First-principles data

rhombohedral ZnAlAsS (space group R3m) was studied in r²SCAN (remark: signs depend on the cell's orientation), where its optical-phonon contribution to the Pockels tensor element r51 equals -0.15 pm/V, its optical-phonon contribution to the Pockels tensor element r22 equals -0.02 pm/V, its optical-phonon contribution to the Pockels tensor element r13 equals -0.10 pm/V and its optical-phonon contribution to the Pockels tensor element r33 equals -0.52 pm/V.

monoclinic Zr4AsTe5 (space group C2/m) was studied in r2SCAN+rVV10, where its absorption cross section per particle volume (C_abs/V) for a small sphere immersed in water, 400 to 700 nm equals 18 μm²/μm³ and its absorption cross section per particle volume (C_abs/V) for a small sphere immersed in water, 700 to 1350 nm equals 4.9 μm²/μm³.

Within r2SCAN+D3(BJ), 3R-NbS2 (space group R3m) is found to have an atomic volume of 19.4 Å^3/atom.

Within r²SCAN, hexagonal LaAuIn(0001) (space group P-62m) (top layer Au2In3, then La3Au and, on the other side, top layer La3Au, then Au2In3) is found to have an average surface energy of the two slab faces of 1.18 J m-2 and an average of the principal surface stresses (mean of both faces, tension positive) of 0.8 N/m.

the cubic CuBr (110)/hexagonal MoSe2 (0001) interface was studied in r2SCAN+rVV10, where its interfacial work of separation equals 0.157 J m-2, its shortest interatomic distance across the interface equals 2.43 Å and its interface dipole Δ equals 0.408 eV.

Ti5Ru (space group Cmmm) was studied in r²SCAN (remark: without LO-TO splitting), where its ω_max(Γ) equals 263 cm-1.

Within r²SCAN, monoclinic Ho4Ga2AlSi2 (space group Cm) is found to have a calculated density of 7.64 g/cm3, a formation energy ΔE_cp relative to the most competing phases of 30 meV atom⁻¹ and a density of states at the Fermi energy of 0.52 per eV per atom.

orthorhombic Na5CaBr7 (space group Cmcm) was studied in r2SCAN+rVV10, where its constant-volume specific heat (Cv, 298 K) equals 0.440 J/g·K.

hexagonal KTaSe2 (space group P63/mmc) (temperature: 300) was studied in HSE, where its HSE06 κ_ph(300 K) along the crystallographic c axis from the Peierls–Boltzmann equation equals 2.72 W/m·K.

Within r2SCAN+rVV10, the fluorite-type HgF2 (111)/fluorite CaF2 (111) interface is found to have an interfacial work of separation of 1.06 J m-2, a shortest interatomic distance across the interface of 2.36 Å and an interface dipole Δ of 0.400 eV.

CrSbS (space group P213) (at 600 K) was studied in r²SCAN, where its wavenumber below which modes carry 50% of the heat in a polycrystal with 100 nm grains equals 67 cm-1 and its wavenumber below which modes carry 90% of the heat in a polycrystal with 100 nm grains equals 108 cm-1.

Within HISS, tetragonal UBiTe (space group P4/nmm) is found to have a maximum atom-resolved spin moment of 2.770 Bohr magnetons.

Within r2SCAN with spin–orbit coupling, electrons in BaVN2 (space group Cmce) (remark: The undoped crystal's own electrons and holes change the coefficient by 10 μV/K or more up to 10¹⁸ per cm³ at 300 K, up to 10²⁰ at 600 K and up to 10²¹ at 900 K, and the second set's often at heavier doping and lower temperature too. Those values hang on the gap, and on giving electrons and holes the same relaxation time. r2SCAN usually makes a gap too narrow) is found to have a Seebeck coefficient S at T = 900 K and doping concentration 1e+18 cm⁻³ of -114 μV/K, a Seebeck coefficient S at T = 900 K and doping concentration 1e+19 cm⁻³ of -121 μV/K, a Seebeck coefficient S at T = 900 K and doping concentration 1e+20 cm⁻³ of -181 μV/K and a Seebeck coefficient S at T = 900 K and doping concentration 1e+21 cm⁻³ of -217 μV/K.

1T-HfTe2 (1.5 GPa) was studied in HSE06+D3(BJ), where its atomic volume equals 27.0 Å^3/atom.

monoclinic Ba2SrYSe4 (space group P2/m) was studied in r2SCAN+rVV10, where its absorption cross section per particle volume (C_abs/V) for a small sphere immersed in water, 400 to 700 nm equals 1.1 μm²/μm³ and its absorption cross section per particle volume (C_abs/V) for a small sphere immersed in water, 700 to 1350 nm equals 22 μm²/μm³.

rhombohedral BaIn2As2O7 (space group R32) was studied in r²SCAN, where its electron effective mass in the ab plane equals 1.6 m_e and its electron effective mass along [001] equals 1.1 m_e.

Within r²SCAN, tetragonal Ba2Cu3AlGe4 (space group P-4m2) is found to have an atomic volume of 20.4 Å^3/atom.

tetragonal ZnGeP2 (space group P-4m2) was studied in evGW0 from r2SCAN, where its minimum direct band gap (evGW0) equals 1.28 eV. Measurements on ZnGeP2 (I-42d) find a smallest direct gap of 2.39 eV (300 K, reflectance spectra).

Within r2SCAN+rVV10, amorphous Hf0.42La0.31Al0.15Zr0.12O1.77 (remark: a learned potential made the glass) is found to have an electronic dielectric constant ε_el of 4.13 and an ε(0) of 21.0.

trigonal CsYSnI6 (space group P312) was studied in r2SCAN+rVV10, where its electric field gradient V_zz at Sn equals -0.78 ×10²¹ V/m², its electric field gradient asymmetry η at the tin nucleus equals 0.00, its electric field gradient V_zz at I equals -17.3 ×10²¹ V/m², its electric field gradient asymmetry η at the iodine nucleus equals 0.59, its I quadrupolar coupling constant C_Q (absolute value) equals 287 MHz and its highest nuclear quadrupole resonance frequency of iodine equals 81.2 MHz.

tetragonal BaO2 (space group I4/mmm) (-3% uniaxial strain along [100], other dimensions held) was studied in GGA-PBEsol, where its E_strain equals 7.214 meV atom⁻¹ and its σ_uniaxial (tensile > 0) equals -4.489 GPa.

TiFeCo2Ir2Ga2 (space group P-4m2) was studied in r²SCAN, where its electric field gradient V_zz at Ti equals -0.03 ×10²¹ V/m², its electric field gradient asymmetry η at the iron nucleus equals 0.00, its electric field gradient V_zz at Co equals -0.36 ×10²¹ V/m² and its Co quadrupolar coupling constant C_Q (absolute value) equals 3.65 MHz.

Within GGA-PBEsol, orthorhombic TiCo2CuAlGa (space group Pmm2) (Pmm2 ordering, 50% unlike pairs) is found to have a reflectivity at 589 nm of 53.75 %, a 589 nm refractive index of 4.102, a k (589 nm) of 3.073, a 193 nm refractive index of 1.520 and a k (193 nm) of 2.346.

Within HISS, cubic Au2Al (space group Fm-3m) is found to have an atomic volume of 18.4 Å^3/atom.

Within r²SCAN, orthorhombic Rh2Pd3Pt3 (space group Pmmm) is found to have a formation energy of 0.02 eV per atom.

Holes in tetragonal ordered Mg0.2Hg0.8Te (space group I-4m2) was studied in r2SCAN with spin–orbit coupling (remark: The undoped crystal's own electrons and holes change the coefficient by 10 μV/K or more up to 10¹⁹ per cm³ at 300 K, up to 10¹⁹ at 600 K and up to 10²⁰ at 900 K, and the second set's often at heavier doping and lower temperature too. Those values, of which some even have their sign reversed, hang on the gap, and on giving electrons and holes the same relaxation time. r2SCAN can close a real gap. HSE06 gives these bands a gap of 0.22 eV), where its maximum S²σ/τ at room temperature equals 3.9 ×10¹⁰ W/(m K² s), its maximum S²σ/τ at 600 K equals 11 ×10¹⁰ W/(m K² s) and its maximum S²σ/τ at 900 K equals 21 ×10¹⁰ W/(m K² s).

Within HSE, a Cd_Ga-S_P pair in cubic GaP is found to have a spin magnetic moment in the 0 charge state of 0 Bohr magnetons.

monolayer GaSe on Au(110) was studied in r2SCAN+rVV10 with HSE06 band edges (remark: this method failed a lab check: a barrier's change between two contacts, against spectra), where its Schottky barrier height for electrons equals 0.809 eV and its Schottky barrier height for holes equals 2.18 eV.

A neutral Ir interstitial in SrIrIn2Ga2 (space group Pmma) (24-atom cell, from the pure elements) was studied in HSE (remark: doubtful: it includes the strain energy of another functional's geometry), where its E_form equals 0.33 eV.

tetragonal Y4Ga2O(103) (space group I4/mmm) was studied in r²SCAN, where its specific surface energy equals 1.14 J m-2.

tetragonal Zr2NbPd (space group P4/mmm) was studied in r²SCAN (remark: metallic, and in good metals electrons carry most of the heat), where its electronic thermal conductivity κ_e at room temperature estimated using the Wiedemann-Franz law equals 26 W/m·K, its B/G equals 3.22, its longitudinal wave velocity equals 4.85 km s⁻¹, its transverse sound velocity equals 2.27 km s⁻¹, its mean sound velocity v_m equals 2.56 km s⁻¹, its T_D equals 284 K and its amorphous limit of the lattice thermal conductivity equals 0.73 W/m·K.

La3Pt4Al4 (space group Immm) was studied in r²SCAN, where its aluminum 3p occupation number per atom equals 2.1 and its band center ε_3p − E_F of occupied Al states equals -3.09 eV.